At the DFT-HSE06 level, Cd2Zn4S3Te3 [#156] shows a calculated minimum direct band gap of 0.803 eV.
According to DD-r²SCANH, chalcopyrite ZnSiP2 [#122] ((100) biaxial strain, ε∥ = +2%, ε⊥ = 0) has a calculated minimum direct band gap of 2.172 eV. Experiment gives unstrained ZnSiP2 (chalcopyrite, I-42d) a smallest direct gap of 2.96 eV (298 K, at Gamma).